Computed values

According to r²SCAN+rVV10, hafnium ditelluride (HfTe2) (P-3m1, No. 164) has an exfoliation energy of 19.9 meV/Å², an exfoliation energy of 91 meV/atom, a layer states at Fermi level of 0.14 per eV per atom, a layer band overlap of 0.04 eV and a layer work function of 4.82 eV.